Task: estimate the r2SCAN result for BiNbO4 (C2/c).
Answer: conventional cell volume (Z = 4) 372.2 Å³ and volume per atom 15.51 Å³

Task: estimate the r²SCAN+rVV10 result for rhombohedral MoCrAt6 (R3).
Answer: conventional cell volume (hexagonal axes) 908.2 Å³ and number of atoms in the cell 24

Task: estimate the rigid-ion Morse (force field) result for clinopyroxene CaZnGe2O6 (C2/c).
Answer: conventional cell volume 497.6 Å³ and number of formula units Z 4

Task: estimate the PBEsol result for orthorhombic Ni8Al2P (Immm).
Answer: conventional cell volume 244.8 Å³ and number of atoms in the cell 22

Task: estimate the PET-OMat-S (machine-learned potential) result for monoclinic RbP2BiSe6 (P21).
Answer: conventional cell volume (20 atoms) 613.7 Å³

Task: estimate the MACE-MPA-0 (machine-learned potential) result for trigonal HgZn2S2Se (P3m1).
Answer: conventional cell volume 140.3 Å³, number of formula units Z 1 and volume per atom 23.39 Å³

Task: estimate the optB88-vdW result for cubic MoW3 (Fm-3m).
Answer: conventional cell volume 256.1 Å³ and number of formula units Z 4

Task: estimate the MS0 result for Al3BP4 (P-4m2).
Answer: conventional cell volume (Z = 1) 145.6 Å³

Task: estimate the r²SCAN+rVV10 result for tetragonal LiTlPo (P4/nmm).
Answer: conventional cell volume 178.4 Å³ and number of formula units Z 2

Task: estimate the MACE-MPA-0 (machine-learned potential) result for rhombohedral MgBeZn2Te4 (R3m).
Answer: conventional cell volume (hexagonal axes) 700.6 Å³ and number of atoms in the cell 24

Task: estimate the HSE06 result for cubic NiZnGe6N6 (Fm-3m).
Answer: conventional cell volume 1759 Å³ and number of atoms in the cell 56

Task: estimate the r²SCAN+U+rVV10 result for cubic Cs2KCrCl6 (Fm-3m).
Answer: conventional cell volume 1180 Å³ and number of formula units Z 4

Q: What does r2SCAN give for tetragonal LuSeF (P4/nmm)?
A: The conventional cell volume (6 atoms) is 100.8 Å³.

Q: What does r2SCAN give for LiGd (P4/nmm)?
A: The conventional cell volume is 108.8 Å³ and the number of formula units Z is 2.

Q: What does LDA give for Y2ScAlN4 (P4mm)?
A: The conventional cell volume (8 atoms) is 96.59 Å³.

Task: estimate the r2SCAN result for LiAlS2 (P41212).
Answer: conventional cell volume 328.2 Å³ and number of atoms in the cell 16